orthorhombic MgSe₂Zn in Pmc2₁, no. 26 / r2SCAN / Fröhlich polaron binding energy E_p (hole): 51 meV / electron polaron binding energy (Fröhlich model): 20 meV
hexagonal CuGeSe₇Y₃ in P6₃, no. 173 / r2SCAN / Fröhlich polaron binding energy E_p (hole): 32 meV / electron polaron binding energy (Fröhlich model): 24 meV